Computed values

Within r2SCAN, BAl$_3$P$_2$As$_2$ (space group Pmm2, orthorhombic) is found to have a unit cell volume of 154.6 Å³ and a number of formula units Z of 1.
Within PET-MAD-S 1.6+D3(BJ) (machine-learned potential), SrLa$_2$O$_4$ (strontium lanthanum oxide) (space group Fd-3m, cubic) is found to have a conventional cell volume (56 atoms) of 1081 Å³ and a volume per atom of 19.31 Å³.
MgCdS2 (space group P3m1) was studied in PET-OMat-S (machine-learned potential), where its cell volume V equals 98.45 Å³ and its number of formula units Z equals 1.
Within r²SCAN+rVV10, AsSbSTe2 (space group R3m) is found to have a conventional cell volume (hexagonal axes) of 407.1 Å³ and a number of atoms in the cell of 15.
the Ti-V-Mo-Fe compound Ti$_3$V$_3$MoFe (space group R-3, rhombohedral) was studied in PBEsol, where its conventional cell volume (hexagonal axes, Z = 6) equals 672.5 Å³.
scheelite-type NdTaO$_4$ was studied in r2SCAN, where its cell volume V (Z = 4) equals 324.2 Å³.
Ba5Ga (space group P4/mmm) was studied in HSE12s, where its conventional cell volume (6 atoms) equals 335.3 Å³ and its volume per atom equals 55.88 Å³.
Within r2SCAN, Sr$_5$N$_2$S$_2$ (space group C2/m, monoclinic) is found to have a cell volume V (Z = 2) of 453.3 Å³.
Within r2SCAN, CaNi$_2$Cu$_2$Si (calcium nickel copper silicide) (space group Cmmm, orthorhombic) is found to have a unit cell volume of 169.7 Å³ and a number of formula units Z of 2.
C14 YOs$_2$ was studied in PBEsol, where its cell volume (Z = 4) equals 210.3 Å³.
the Pt-In-Al compound Pt$_6$InAl (space group P4/mmm, tetragonal) was studied in r²SCAN-L, where its cell volume equals 126.5 Å³, its number of formula units Z equals 1 and its volume per atom equals 15.82 Å³.
the Mg-Zn-Al compound MgZn$_{11}$Al (space group C2/m, monoclinic) was studied in r2SCAN, where its volume of the conventional unit cell equals 395.2 Å³, its number of atoms in the cell equals 26 and its volume per atom equals 15.20 Å³.
Within r2SCAN, YFe3Co2 (space group Imm2) is found to have a unit cell volume of 169.7 Å³, a number of formula units Z of 2 and a volume per atom of 14.14 Å³.
Within r2SCAN, the Ti-Cr-Al compound TiCr$_4$Al (space group F-43m, cubic) is found to have a cell volume V (Z = 4) of 309.8 Å³ and a volume per atom of 12.91 Å³.
K$_2$TaNbO$_6$ (potassium tantalum niobium oxide) (space group Fm-3m, cubic) was studied in PBEsol, where its volume of the unit cell (40 atoms) equals 506.1 Å³.
Within r2SCAN, the Ni-Ir compound NiIr$_3$ (space group I4/mmm, tetragonal) is found to have a volume of the unit cell (8 atoms) of 107.4 Å³.